Task: estimate the PBEsol result for B3SbAs2 [Imm2].
Answer: volume of the unit cell (Z = 2) 179.7 Å³

Task: estimate the vdW-DF3-opt2 result for NbPd₂Sn [Fm3̄m].
Answer: volume of the unit cell 272.9 Å³ and number of formula units Z 4

Task: estimate the SevenNet-0 (machine-learned potential) result for Li2TlAsSeS3 [Cm] (remark: doubtful: it relaxed to a cell whose proportions differ from the given one's by over 8%).
Answer: volume of the unit cell (16 atoms) 379.0 Å³

Q: What does PBE give for Mg₅Hg [P2/m]?
A: The volume of the unit cell (Z = 2) is 261.5 Å³.

Task: estimate the PBE result for LiNiSi [P3̄m1].
Answer: volume of the unit cell (Z = 2) 68.52 Å³ and volume per atom 11.42 Å³

Task: estimate the r2SCAN result for Ag₂CuSbTe₄ [I4̄].
Answer: volume of the unit cell (Z = 2) 500.8 Å³

Q: What does PBE give for CuGaO₂ [P3m1]?
A: The volume of the unit cell is 50.23 Å³ and the number of formula units Z is 1.

Task: estimate the r2SCAN result for ScInS₃ [Cmc2₁].
Answer: volume of the unit cell 481.0 Å³ and number of formula units Z 4

Task: estimate the r²SCAN+rVV10 result for Pt₂TiSiS₆ [Pm].
Answer: volume of the unit cell 1679 Å³ and number of formula units Z 8

Task: estimate the r2SCAN result for K₂NaBiF₆ [P2₁/c].
Answer: volume of the unit cell (Z = 2) 341.4 Å³ and volume per atom 17.07 Å³

Q: What does r²SCAN+U give for LiFe(SO₄)F₂ [P1̄]?
A: The volume of the unit cell is 227.9 Å³, the number of formula units Z is 2 and the volume per atom is 12.66 Å³.

Q: What does vdW-DF2 give for CsCl-type ZrCo?
A: The volume of the unit cell (2 atoms) is 34.62 Å³.

Task: estimate the SevenNet-0 (machine-learned potential) result for Rb₂Pt₃S₄ [Fmmm].
Answer: volume of the unit cell (36 atoms) 971.2 Å³ and volume per atom 26.98 Å³

Q: What does HSE06 give for cubic AlAs?
A: The volume of the unit cell (Z = 4) is 183.6 Å³.

Q: What does LDA give for MgCd₂S₃ [P3m1]?
A: The volume of the unit cell is 141.7 Å³ and the number of atoms in the cell is 6.

Q: What does PET-OMAD-S+D3(BJ) (machine-learned potential) give for C₃H₉ClSn [P2₁/m]?
A: The volume of the unit cell is 302.3 Å³ and the number of atoms in the cell is 28.

Task: estimate the LDA result for B2 ScAl [Pm-3m].
Answer: volume of the unit cell 36.18 Å³ and number of atoms in the cell 2

Q: What does optB86b-vdW give for Cu₃SbSe₃ [Pnma]?
A: The volume of the unit cell (28 atoms) is 571.5 Å³.

Task: estimate the PBEsol result for Pd₂CuIn [I4/mmm].
Answer: volume of the unit cell (8 atoms) 119.4 Å³

Q: What does r²SCAN+rVV10 give for CoRhZrTe6 [Pm]?
A: The volume of the unit cell (Z = 8) is 1836 Å³.

Task: estimate the PBEsol result for TmAu₂ [I4/mmm].
Answer: volume of the unit cell 120.6 Å³ and number of formula units Z 2

Task: estimate the RPBE result for Cr₂₃C₆ [Fm3̄m].
Answer: volume of the unit cell 1194 Å³ and number of formula units Z 4

Q: What does r²SCAN+rVV10 give for AuScTe₃ [P1]?
A: The volume of the unit cell is 2239 Å³ and the number of atoms in the cell is 80.

Q: What does r2SCAN give for Na7O2Br3 [I4/mmm]?
A: The volume of the unit cell is 483.1 Å³, the number of formula units Z is 2 and the volume per atom is 20.13 Å³.

Task: estimate the r2SCAN result for NaIr(SO₄)₂ [C2/m].
Answer: volume of the unit cell (24 atoms) 293.8 Å³

Q: What does r²SCAN+rVV10 give for Ta₂MoWS₈ [Pmm2]?
A: The volume of the unit cell is 226.2 Å³, the number of formula units Z is 1 and the volume per atom is 18.85 Å³.

Q: What does r2SCAN give for TaNb₂Mo₃ [I4/mmm]?
A: The volume of the unit cell is 399.7 Å³ and the number of formula units Z is 4.

Q: What does PBEsol give for InAlW₂O₈ [P3̄m1]?
A: The volume of the unit cell is 194.6 Å³ and the number of formula units Z is 1.

Task: estimate the PBE result for ZrMo₃N₄ [P2/m].
Answer: volume of the unit cell 84.85 Å³ and number of formula units Z 1

Task: estimate the SevenNet-l3i5 (machine-learned potential) result for HfZrO₄ [P2₁].
Answer: volume of the unit cell (12 atoms) 143.5 Å³

Task: estimate the PBE result for Nd4InSbS9 [P43212].
Answer: volume of the unit cell (Z = 8) 2947 Å³

Q: What does PBEsol give for FeRh₃Ni₃ [I4mm]?
A: The volume of the unit cell (14 atoms) is 167.4 Å³.